Computed values

K2NaTlZn6O8 (P21) was studied in r²SCAN, where its cell volume V equals 526.0 Å³, its number of formula units Z equals 2 and its volume per atom equals 14.61 Å³. Within r2SCAN+rVV10, Cs2NaTaTe4 (I-4) is found to have a cell volume V of 722.9 Å³ and a number of atoms in the cell of 16. Hg2Zn2Se3Te (P-4m2) was studied in DFT-LDA, where its cell volume V equals 207.9 Å³, its number of formula units Z equals 1 and its volume per atom equals 25.99 Å³. Within rev-vdW-DF2, B2 ScPt is found to have a cell volume V (Z = 1) of 35.35 Å³. Within r2SCAN+U, KTl2UBr6 (R3) is found to have a cell volume V (hexagonal axes, 30 atoms) of 1205 Å³. Sc4W3S (Cmmm) was studied in BEEF-vdW, where its cell volume V equals 308.9 Å³ and its number of formula units Z equals 2. CsNaZrF6 (F-43m) was studied in r²SCAN, where its cell volume V equals 675.7 Å³, its number of formula units Z equals 4 and its volume per atom equals 18.77 Å³. Within HSE, Zr3MoSi2 (Cmmm) is found to have a cell volume V (Z = 2) of 213.8 Å³ and a volume per atom of 17.81 Å³.